| crystal | space group | case | functional | result |
|---|---|---|---|---|
| Sr5Fe3F19 | No. 9 | - | r2SCAN+U | magnetic moment 0.00 Bohr magnetons per atom |
| Al2GeS | No. 122 | - | HSE06+SOC | relaxation-time-normalized electrical conductivity of the undoped crystal parallel to the a axis at 900 K 0.00023 ×10¹⁸ per Ω m s; c-axis electrical conductivity per relaxation time σ/τ of the undoped material at 900 K 0.00026 ×10¹⁸ per Ω m s |
| Lu2CoAl3 | No. 194 | - | r2SCAN+SOC | μ_orb of Lu (spins ∥ a) 0.000 μ_B; μ_orb of Co (spins ∥ a) 0.064 μ_B; orbital magnetic moment of cobalt with spins along [120] 0.064 μ_B |
| Y4InAlO | No. 63 | - | r2SCAN meta-GGA | 400–700 nm absorption cross section per volume of a sphere in water in the small-particle limit 24 μm²/μm³; 700–1350 nm absorption cross section per volume of a sphere in water in the small-particle limit 5.8 μm²/μm³ |
| Li2Al2SSe3 | C2 | - | HISS+SOC | calculated energy gap 4.33 eV |
| MnIn2Se2S2 | No. 5 | - | r2SCAN+rVV10 | m*_DOS (electrons) 0.25 mₑ; 300 K effective density of conduction-band states N_C 3.2e+18 cm^-3; separation between the lowest conduction band and the next one of the same spin 0.78 eV; effective mass of holes 1.7 mₑ; m*_DOS,h 2.6 mₑ; effective valence band density of states (300 K) 1e+20 cm^-3 |
| NdSe2 | No. 14 | at 600 kelvin | r2SCAN+rVV10 | lattice contribution to the thermal conductivity along a within one grain of size 100 nm 1.1 W m⁻¹ K⁻¹; lattice thermal conductivity κ_L of an individual 100 nm crystallite along the b axis 1.2 W m⁻¹ K⁻¹; lattice thermal conductivity along the c axis within a single 100 nm grain 1.1 W m⁻¹ K⁻¹ |
| BaSiP2 | No. 15 | - | r2SCANh | magnetic moment 0.00 Bohr magnetons per atom |
| RhZn2Al6 | No. 189 | - | r2SCAN meta-GGA | energy width ΔE of the hyperbolic window 0.00 eV; absorptive part ε_2 of the interband dielectric function averaged from 800 to 2500 nm 41 |
| SrCd3O4 | No. 65 | - | r2SCAN meta-GGA | ΔE_hull 22 meV per atom; cohesive energy (E_coh) 3.71 eV per atom; crystallographic density D_x 7.28 g/cc |
| TiPd2Pt9 | No. 123 | - | r2SCAN meta-GGA | unscreened plasma energy of the conduction electrons 4.66 eV; unscreened plasma energy (minimum over polarisation directions) 3.50 eV; Q_LSP (−ε′/ε″) at 633 nm 0.66; fraction of incident sunlight absorbed by an opaque specimen 26 %; T_lum (film thickness 10 nm) 16 %; energy width ΔE of the hyperbolic window 0.00 eV |
| ordered ZnSe0.25S0.5Te0.25 | No. 82 | under biaxial strain of +2% in the (100) plane | HSE06 hybrid DFT | calculated lowest direct band-gap energy E_dir 2.470 eV |